First-principles data

## SiGe5 in P21
GGA-PBEsol results
conventional cell volume (Z = 2): 239.2 Å³

## CoLi₄SbO₆ in C2, monoclinic
r2SCAN+U results
unit cell volume: 211.7 Å³
number of formula units Z: 2

## antiperovskite CdNi₃N
GGA-PBEsol results
unit cell volume: 54.75 Å³
number of formula units Z: 1

## Ba₂OBr₂ in Cmmm, orthorhombic
MACE-MPA-0+D3(BJ) (machine-learned potential) results
unit cell volume (10 atoms): 307.3 Å³

## Ir₃Mn in Pm3̄m, cubic
HSE06 results
remark: doubtful
unit cell volume (Z = 1): 56.31 Å³
volume per atom: 14.08 Å³

## Ba3Si2 in Cmmm
r²SCAN results
unit-cell volume (Z = 2): 374.6 Å³
volume per atom: 37.46 Å³

## Y2Mn2O7 in Fd-3m
HSE06 results
unit cell volume: 961.0 Å³
number of atoms in the cell: 88

## wurtzite CdSe in P63mc
GGA-PBE results
cell volume: 118.5 Å³
number of formula units Z: 2
volume per atom: 29.62 Å³

## ordered Mg₀.₂Cd₀.₈Se₀.₆Te₀.₄ in R3m, rhombohedral
MACE-MPA-0+D3(BJ) (machine-learned potential) results
cell volume V (hexagonal axes): 924.8 Å³
number of atoms in the cell: 30

## PtNa₂S₂ in Cmc2₁, orthorhombic
r2SCAN+rVV10 results
unit cell volume: 392.6 Å³
number of formula units Z: 4

## Ge₃Ga₃Sb₃SeS₂ in P31m, trigonal
vdW-DF3-opt2 results
unit cell volume: 312.8 Å³
number of atoms in the cell: 12

## ZrCuKTeSe₂ in C2/m, monoclinic
r²SCAN results
volume of the conventional unit cell (24 atoms): 645.4 Å³

## BaLa2W6Si6C3 in P4/mmm
r²SCAN results
volume of the conventional unit cell: 302.4 Å³
number of atoms in the cell: 18

## Sc₃FeO₆ in Pcca, orthorhombic
r2SCAN+U results
cell volume V (80 atoms): 922.4 Å³

## face-centered cubic elemental rhodium
r2SCAN+rVV10 results
volume of the conventional unit cell (4 atoms): 54.32 Å³
volume per atom: 13.58 Å³

## CuP2O6 in C2/c
r²SCAN results
unit-cell volume: 442.1 Å³
number of formula units Z: 4

## hafnium monosilicide (HfSi) in Cmcm, orthorhombic
PET-MAD-S 1.6 (machine-learned potential) results
unit cell volume: 140.8 Å³
number of atoms in the cell: 8

## LaO2 in Fm-3m
HSEsol results
cell volume V: 182.0 Å³
number of formula units Z: 4

## C10H8As3O6V in C2
HSE06+D3 results
remark: doubtful: it relaxed to a cell whose proportions differ from the given one's by over 8%
unit-cell volume: 749.1 Å³
number of atoms in the cell: 56

## RbC₄O₄N₃H₂ in P2₁/c, monoclinic
r²SCAN results
conventional cell volume: 667.5 Å³
number of atoms in the cell: 56

## CrRbO₂ in P6₃/mmc, hexagonal
r2SCAN+rVV10 results
unit cell volume (8 atoms): 102.3 Å³

## orthorhombic tridymite (silicon(IV) oxide) in C222₁, orthorhombic
GGA-PBE results
volume of the conventional unit cell: 376.5 Å³
number of formula units Z: 8

## NiGa2 in Fm-3m
r²SCAN results
unit-cell volume (Z = 4): 178.1 Å³

## KRbReBr6 in F-43m
r²SCAN results
remark: not the ground state
cell volume (36 atoms): 1161 Å³
volume per atom: 32.25 Å³

## RhGdF₆ in R3̄, rhombohedral
GGA-PBE results
unit cell volume (hexagonal axes): 414.2 Å³
number of formula units Z: 3

## ordered Cs₃.₅K₃.₅AsTe₂ in P3m1, trigonal
GGA-PBE results
unit-cell volume (20 atoms): 1019 Å³

## Pb₂KCsO₃ in C2, monoclinic
r²SCAN results
volume of the conventional unit cell: 692.7 Å³
number of formula units Z: 4

## SnZn₂Sc₂ in Cmmm, orthorhombic
HSE06 results
unit-cell volume: 194.3 Å³
number of formula units Z: 2
volume per atom: 19.43 Å³

## Pd2Au7 in P-31m
LDA results
unit cell volume (Z = 1): 146.3 Å³
volume per atom: 16.25 Å³

## C22H26Br2CuN2O4 in P-1
r2SCAN+rVV10 results
unit cell volume (57 atoms): 542.6 Å³

## AlScSi₂ in P3̄m1, trigonal
OFR2 results
unit cell volume: 141.2 Å³
number of atoms in the cell: 8

## Sc2Ge2Se3S2 in P-3m1
rVV10 results
unit cell volume: 207.4 Å³
number of atoms in the cell: 9